Computed values

At the HSE06+D3 level, Pt5S8Se2 (space group #164) shows a unit cell volume of 287.2 Å³, a number of formula units Z of 1 and a volume per atom of 19.14 Å³.
According to r²SCAN, AlVN2 (space group P63/mmc) has a unit cell volume of 66.32 Å³ and a number of atoms in the cell of 8.
At the MACE-MPA-0 (machine-learned potential) level, TaVMo (space group #156) shows a unit cell volume (Z = 1) of 47.57 Å³ and a volume per atom of 15.86 Å³.
At the r²SCAN level, BaSrMg2Co2Ga4 (space group P4/mmm) shows a unit cell volume of 210.5 Å³ and a number of formula units Z of 1.